We ran DFT-PBEsol on WNi3 (I4/mmm) and found that its volume of the conventional unit cell (Z = 2) is 92.01 Å³ and its volume per atom is 11.50 Å³. We ran r2SCAN+rVV10 on As2InNaRb2 (Ibam, #72) and found that its cell volume is 733.9 Å³ and its number of formula units Z is 4. When AlAs2BaO8 (P-3m1, #164) is calculated with DFT (r2SCAN), the unit cell volume (12 atoms) is 177.5 Å³. When bcc Au is calculated with SG4, the conventional cell volume is 33.89 Å³, the number of atoms in the cell is 2 and the volume per atom is 16.94 Å³. We ran DFT-PBEsol on Cu2GaMnSe4 (Ama2) (remark: not the ground state) and found that its volume of the conventional unit cell (Z = 4) is 686.2 Å³ and its volume per atom is 21.44 Å³. When Au3Ba6Bi (P2_1/m, #11) is calculated with DFT (r2SCAN), the unit cell volume is 860.4 Å³ and the number of formula units Z is 2. When Mg3SSeTe2Zn (Pm, #6) is calculated with DFT-PBEsol, the unit cell volume (8 atoms) is 218.9 Å³. We ran MACE-MPA-0 (machine-learned potential) on AlLiNb2O6 (Pmm2, #25) and found that its unit cell volume is 121.6 Å³, its number of atoms in the cell is 10 and its volume per atom is 12.16 Å³. We ran DFT (r2SCAN) on Fe13Si2 (P-1, #2) and found that its conventional cell volume (Z = 1) is 173.1 Å³ and its volume per atom is 11.54 Å³. When Au2BePt2 (P6_3/mmc, #194) is calculated with DFT (r2SCAN), the unit cell volume (10 atoms) is 148.7 Å³ and the volume per atom is 14.87 Å³. We ran r2SCAN+rVV10 on Cl4I3Nb3Te (P3m1, #156) and found that its unit cell volume is 307.3 Å³ and its number of formula units Z is 1. When PdRhTi6 (Pm-3, #200) is calculated with OFR2, the volume of the unit cell is 124.8 Å³ and the number of formula units Z is 1. When Ni3V (P6_3/mmc, #194) is calculated with DFT (r2SCAN), the cell volume V is 86.93 Å³ and the number of formula units Z is 2. We ran hybrid DFT (HSE06) on CdGaInSrZn (C2, #5) and found that its volume of the unit cell is 242.5 Å³, its number of formula units Z is 2 and its volume per atom is 24.25 Å³. We ran r2SCAN+rVV10 on SSeSi (P3m1, #156) and found that its conventional cell volume (Z = 1) is 59.84 Å³ and its volume per atom is 19.95 Å³. We ran MACE-MPA-0 (machine-learned potential) on Co7Ti5 (P-3m1, #164) and found that its conventional cell volume (12 atoms) is 154.6 Å³ and its volume per atom is 12.89 Å³. We ran vdW-DF3-opt1 on Cs2GaI4Na (P2/m, #10) and found that its unit cell volume is 343.2 Å³ and its number of atoms in the cell is 8. We ran SevenNet-l3i5 (machine-learned potential) on LiMg14MnO16 (P4/mmm) and found that its cell volume (Z = 1) is 308.2 Å³. We ran SevenNet-0 (machine-learned potential) on AuBa4Cl2CuO4 (C2/m, #12) and found that its unit cell volume is 628.9 Å³ and its number of formula units Z is 2. When O8Si2V3 (P2_1/c, #14) is calculated with hybrid DFT (HSE06), the volume of the unit cell is 283.7 Å³, the number of formula units Z is 2 and the volume per atom is 10.91 Å³. We ran r2SCAN+U on ClFe2O4P (Fddd, #70) and found that its unit cell volume (Z = 8) is 860.8 Å³ and its volume per atom is 13.45 Å³. When BaS3Se (P2_1/m, #11) is calculated with DFT-PBEsol, the volume of the conventional unit cell is 258.8 Å³ and the number of formula units Z is 2. When CaFeSn2 (Cmcm, #63) is calculated with DFT (r2SCAN), the conventional cell volume (Z = 4) is 395.0 Å³. We ran PBEsol+D3(BJ) on Ag3IO (Pm-3m, #221) and found that its unit-cell volume is 90.56 Å³ and its number of formula units Z is 1.